Simulation summary

OsAl2 (I4/mmm); LAK; volume of the unit cell 83.49 Å³; number of atoms in the cell 6
CaMgAuSi2 (I-4m2); r2SCAN-L; volume of the unit cell (10 atoms) 193.1 Å³